Computed values

Calculations on PdV (P4/mmm) with PET-OMat-S (machine-learned potential) yield a cell volume V (Z = 1) of 28.35 Å³.

Calculations on MoWSe4 (Pmma) with GFN1-xTB (tight binding) (remark: doubtful: it relaxed to a cell whose proportions differ from the given one's by over 8%) yield a cell volume V of 232.0 Å³ and a number of formula units Z of 2.

Calculations on Au2Al (Fmmm) with EAM (force field) yield a cell volume V (Z = 4) of 208.5 Å³.

Calculations on SnMg3Sc4 (R-3m) with r²SCAN yield a cell volume V (hexagonal axes, Z = 3) of 543.1 Å³.

With optB88-vdW, we obtain for 1T-hafnium diselenide a cell volume V (3 atoms) of 77.19 Å³.

Calculations on SnZnCa (Pnma) with r²SCAN yield a cell volume V (12 atoms) of 285.0 Å³.

Calculations on Hf2SrBaO6 (P4/mmm) with PBE yield a cell volume V (10 atoms) of 146.0 Å³ and a volume per atom of 14.60 Å³.

Calculations on Pb3CaSr5 (P4/nmm) with r²SCAN yield a cell volume V (Z = 2) of 762.7 Å³.